Calculated properties

compound; space group; theory; modulus of rigidity (G) [GPa]; tensile modulus [GPa]; Poisson's ratio ν; calculated density [g/cm3]; inverse volume compressibility [GPa]; universal elastic anisotropy (AU)
Sc₅Si₂S₂; Cmce, No. 64; r2SCAN; 54.2; 136; 0.26; 3.51; 93.6; 0.66
CsDy(C₂O₄)(SO₄)·H₂O; P2₁/c, No. 14; r²SCAN+rVV10; 21.2; 54.2; 0.28; 3.96; 39.3; 0.55
CaMoN₃; C2/m, No. 12; r2SCAN; 52.8; 137; 0.30; 4.23; 109; 0.63
KGaH₂; Cmcm, No. 63; r2SCAN; 13.0; 32.5; 0.25; 2.56; 20.0; 2.6